DFT results

Calculations on In2NP (#160) with PBEsol+SOC yield a calculated energy band gap of 0.00 eV.

Calculations on Rb2Nb2P2S11 (#11) with HSE06 yield a calculated energy band gap of 2.11 eV.